| formula | space group | system | functional | remark | result | measured |
|---|---|---|---|---|---|---|
| Ba23HgSb8(BO3)8 | P3m1 | - | HSEsol | - | calculated energy gap including spin-orbit interaction 1.19 eV | - |
| Zr2Te | C2/m | - | HSE06 | - | calculated energy gap including spin-orbit interaction 0.00 eV | - |
| CsTl2IrBr8 | P2/m | - | r²SCAN+rVV10 | - | calculated energy gap including spin-orbit interaction 0.00 eV | - |
| Sn12Ge12O47S | Amm2 | - | B3LYP | - | calculated energy gap including spin-orbit interaction 1.98 eV; mass per unit volume 6.40 g cm⁻³; formation energy ΔEcp relative to the most competing phases 121 meV/atom | - |
| Cu3Sb0.875As0.125S4 | I-42m | random alloy | HSE06 | The semilocal gap was 0.15 eV narrower at other k-points than at the end members' valleys, so the gap is too wide by about that | calculated energy gap including spin-orbit interaction 0.41 eV; calculated bandgap bowing coefficient b 0.26 eV | - |
| ScAu5 | P-62m | - | r²SCAN | - | calculated energy gap including spin-orbit interaction 0.00 eV | - |
| La2YSn | P4/mmm | - | r²SCAN | - | calculated energy gap including spin-orbit interaction 0.00 eV | - |
| In1.3Lu0.7Si2O7 | C2/m | random alloy | HSE06 | - | calculated energy gap including spin-orbit interaction 5.06 eV; calculated bandgap bowing coefficient b 1.25 eV; Eg bowing b including spin-orbit effects 1.38 eV | - |
| BiCu2O4 | Fddd | - | r²SCAN | - | calculated energy gap including spin-orbit interaction 0.00 eV | - |
| UPtSn | F-43m | - | r²SCAN | - | calculated energy gap including spin-orbit interaction 0.00 eV | - |
| Fe3PdSb8 | P2/m | - | r²SCAN | - | calculated energy gap including spin-orbit interaction 0.00 eV | - |
| CaAu5 | F-43m | - | r²SCAN | - | calculated energy gap including spin-orbit interaction 0.00 eV | band gap = 0 eV (AuBe5 type, a metal, no gap) |